{"formula": "anti-K2NiF4-type Ba4Sb2O", "xc": "r2SCAN+rVV10", "bulk modulus [GPa]": 40}
{"formula": "Ti3SiN4", "sg": "Pm-3m", "xc": "r²SCAN", "bulk modulus [GPa]": 248}
{"formula": "orthorhombic Ti7Sn3O20", "sg": "Cmmm", "xc": "r²SCAN", "bulk modulus [GPa]": 223}
{"formula": "alpha-Sn2P2O7", "sg": "P21/c", "xc": "r²SCAN", "bulk modulus [GPa]": 22}